Computed values

We ran SevenNet-l3i5 (machine-learned potential) on WMoCrC3 (Amm2) and found that its unit cell volume is 118.7 Å³, its number of formula units Z is 2 and its volume per atom is 9.888 Å³.
We ran r2SCAN on Zr₄BN₃ (Pm3̄m) and found that its unit cell volume (8 atoms) is 101.0 Å³ and its volume per atom is 12.62 Å³.
When Pd₂Ge (Pnma) is calculated with PBEsol, the unit cell volume is 178.3 Å³, the number of formula units Z is 4 and the volume per atom is 14.86 Å³.
When Cs2AgCl (Cmcm) is calculated with r2SCAN, the unit cell volume (16 atoms) is 714.3 Å³.
We ran r2SCAN on Li3GeSb3Te7 (R3m) and found that its unit cell volume (hexagonal axes) is 1196 Å³ and its number of formula units Z is 3.
When LiSnAs (R3̄m) is calculated with rVV10, the unit cell volume (hexagonal axes) is 422.9 Å³ and the number of formula units Z is 6.
When Rh₃Ga (Pmmn) is calculated with PET-OMat-S (machine-learned potential), the unit cell volume is 113.4 Å³ and the number of atoms in the cell is 8.
We ran MACE-MPA-0 (machine-learned potential) on MgP4O8 (P-1) and found that its unit cell volume is 190.6 Å³, its number of atoms in the cell is 13 and its volume per atom is 14.66 Å³.